[r²SCAN+U] InV2O6 [P-1], at 300 K: lattice thermal conductivity within one 100 nm grain (a) = 3.3 W/(m K), lattice thermal conductivity within one 100 nm grain (b) = 2.9 W/(m K), lattice thermal conductivity within one 100 nm grain (c) = 4.5 W/(m K)